Computed values

r2SCAN run on Zn4ZrSc5 (110) (P4/mmm, tetragonal), top layer Zn4ZrSc5, then Zn4ZrSc5 finished: outer atoms move out from slab middle (Zr) = -0.36 Å, outer atoms move out from slab middle (Zn) = -0.07 Å
r2SCAN+rVV10 with HSE06 band edges run on Fm-3m MgO(100) on P4_2/mnm GeO2(100) finished: valence offset (film less substrate) = 0.263 eV, conduction offset (film less substrate) = 3.21 eV
r2SCAN+rVV10 run on CsLiPtCl6 (P312) finished: hole mass (in the ab plane) = 9.8 m_e, hole mass (along c) = 14 m_e
r2SCAN+rVV10 run on ZrCeBa3S6 (R-3c, rhombohedral) finished: electrons per atom (filled shells, S 3p) = 5.0, band centre from the valence band top (filled shells, S 3p) = -3.69 eV
r2SCAN+rVV10 run on F-43m GaAs(100)/F-43m BeTe(100) junction, coincidence cell 2 finished: work of separation = 2.57 J/m², shortest distance across = 2.25 Å, interface dipole = -0.401 eV
r2SCAN+rVV10 with dielectric-dependent hybrid r2SCAN band edges run on P-4m2 Si3Ge(112) [diamond structure (110)] on P-4m2 InGaP2(112) [zincblende (110)] (remark: not checked against measurements) finished: valence offset (film less substrate) = 0.44 eV, conduction offset (film less substrate) = -0.66 eV
r2SCAN run on In5Pd3Y2 (Cmc2_1, orthorhombic) finished: electrons per atom (filled shells, In 5p) = 2.1, band centre from the Fermi level (filled shells, In 5p) = -2.87 eV
r2SCAN+rVV10 run on PdIrLa4Te2 (P2/m, monoclinic) finished: calculated band gap with spin-orbit coupling = 0.00 eV